DFT results

1. K3CeSc3Se8 (space group R-3m, rhombohedral): r2SCAN+rVV10 energy above hull 27 meV/atom, cohesive energy 4.63 eV/atom, density 4.06 g/cm³
2. Cm2Zr2O7 (space group Fd-3m): r²SCAN energy above hull 0.0 meV/atom, cohesive energy 7.19 eV/atom, density 8.61 g/cm³, net moment 0.00 μB per formula unit, formation energy with spin-orbit coupling -3.645 eV/atom
3. GaAs3O9 (space group Cc, monoclinic): r²SCAN energy above hull 34 meV/atom, cohesive energy 4.23 eV/atom, density 4.20 g/cm³
4. MgMnMo2N4 (space group P2/c, monoclinic): r²SCAN energy above hull 51 meV/atom, cohesive energy 5.22 eV/atom, density 6.83 g/cm³
5. Rb2PuI4Cl2 (space group C2/m, monoclinic): r2SCAN+U energy above hull 69 meV/atom, density 4.50 g/cm³
6. RbKThCl6 (space group P-31c, trigonal): r2SCAN+rVV10 energy above hull 71 meV/atom, cohesive energy 4.23 eV/atom, density 2.93 g/cm³, formation energy with spin-orbit coupling -2.452 eV/atom
7. MgCo2(PO4)2 (space group C2/c, monoclinic): r2SCAN+U energy above hull 50 meV/atom, density 3.77 g/cm³
8. InGaZrBr6 (space group P-31c): r2SCAN+rVV10 energy above hull 59 meV/atom, cohesive energy 3.43 eV/atom, density 4.08 g/cm³
9. CuNb2O6 (space group C2/m, monoclinic): r2SCAN+U energy above hull 48 meV/atom, density 5.26 g/cm³ [observed: CuNb2O6 (phase not stated): density 5.6 g/cm³]
10. C6H10O2S (space group Pnma, orthorhombic): r2SCAN+rVV10 energy above hull 211 meV/atom, cohesive energy 4.35 eV/atom, density 1.45 g/cm³
11. RbK5F6 (space group C2/m, monoclinic): r²SCAN energy above hull 4 meV/atom, cohesive energy 3.77 eV/atom, density 2.82 g/cm³
12. RbSrGeCl5 (space group C2/c, monoclinic): r2SCAN+rVV10 energy above hull 107 meV/atom, cohesive energy 3.65 eV/atom, density 2.72 g/cm³
13. SrPb2O2Se (space group P2_1/m, monoclinic): r²SCAN energy above hull 0.0 meV/atom, cohesive energy 4.25 eV/atom, density 7.21 g/cm³, formation energy with spin-orbit coupling -1.577 eV/atom
14. K2NaRhH6 (space group P-3m1, trigonal): r²SCAN energy above hull 1 meV/atom, cohesive energy 2.64 eV/atom, density 2.11 g/cm³
15. MgHgSnS4 (space group Imma, orthorhombic): r²SCAN energy above hull 3 meV/atom, cohesive energy 3.22 eV/atom, density 4.99 g/cm³, formation energy with spin-orbit coupling -0.758 eV/atom
16. C12H10MgO5S (space group C2/c, monoclinic): r2SCAN+rVV10 energy above hull 212 meV/atom, cohesive energy 5.13 eV/atom, density 1.52 g/cm³
17. FeOF (space group P2_1, monoclinic): r2SCAN+U energy above hull 19 meV/atom, density 4.54 g/cm³ [observed: FeOF (rutile, P42/mnm): density 4.53 g/cm³ (directly observed density)]
18. Ca3YMn3O3(BO3)4 (space group Pm, monoclinic): r2SCAN+U energy above hull 17 meV/atom, density 3.80 g/cm³
19. Rb2PdI2Br2 (space group Pmm2, orthorhombic): r2SCAN+rVV10 energy above hull 46 meV/atom, cohesive energy 2.92 eV/atom, density 4.12 g/cm³, formation energy with spin-orbit coupling -1.196 eV/atom